{"formula": "S4 Se4 Ta1 W3", "sg": "Imm2, No. 44", "xc": "GFN1-xTB (tight binding)", "cell volume [Å³]": 422.4, "number of atoms in the cell": 24}
{"formula": "Ag2 Hf1 Ti1", "sg": "P4mm, No. 99", "xc": "r²SCAN", "volume of the conventional unit cell [Å³]": 72.38, "number of formula units Z": 1}